First-principles data

PBE predicts that CaLa$_2$Hf [P$\bar{3}$m1] has a unit cell volume (Z = 1) of 133.8 Å³. r2SCAN+U predicts that Ti$_2$WO$_6$ [P$\bar{4}$2$_1$m] has a cell volume of 782.6 Å³, a number of atoms in the cell of 72 and a volume per atom of 10.87 Å³. LDA gives Sr2AgZn [Amm2] a unit-cell volume of 229.2 Å³ and a number of formula units Z of 2. r2SCAN+rVV10 predicts that Sn$_2$IrO$_6$ [Pmn2$_1$] has a unit cell volume of 827.3 Å³ and a number of atoms in the cell of 72. r2SCAN predicts that RbGdTe2 [R-3m] has a volume of the conventional unit cell (hexagonal axes) of 459.4 Å³ and a number of formula units Z of 3. r2SCAN gives GaMo4Se4S4 [F-43m] a volume of the unit cell of 1034 Å³ and a number of formula units Z of 4. PET-OMat-S+D3(BJ) (machine-learned potential) gives AgCaCoH$_6$ [F$\bar{4}$3m] a volume of the unit cell (Z = 4) of 299.0 Å³. optB86b-vdW gives PtAgSn2 [P-3m1] a volume of the conventional unit cell (Z = 1) of 87.01 Å³. SCAN+rVV10 predicts that InGaAl2As2Sb2 [P2] has a conventional cell volume of 215.4 Å³, a number of atoms in the cell of 8 and a volume per atom of 26.93 Å³. MACE-MPA-0+D3(BJ) (machine-learned potential) gives SnSiO$_4$ [Cmmm] a cell volume V (12 atoms) of 120.6 Å³ and a volume per atom of 10.05 Å³. optB88-vdW predicts that carbon dioxide [C2/c] has a unit cell volume (24 atoms) of 187.7 Å³. rev-vdW-DF2 gives Cd$_2$SSe [P$\bar{4}$m2] a conventional cell volume (4 atoms) of 111.0 Å³. SevenNet-l3i5 (machine-learned potential) predicts that SrMgO$_2$ [P4/nmm] has a unit cell volume (Z = 2) of 113.8 Å³. r2SCAN predicts that RbEr$_2$Cu$_3$Se$_5$ [Cmcm] has a volume of the unit cell (44 atoms) of 999.2 Å³. BEEF-vdW predicts that BaPdO3 [P63/mmc] has a cell volume of 155.1 Å³ and a number of atoms in the cell of 10. HSE06+D3 predicts that Cu$_2$Al$_2$SeS$_3$ [Pm] has a cell volume V of 149.3 Å³ and a number of formula units Z of 1.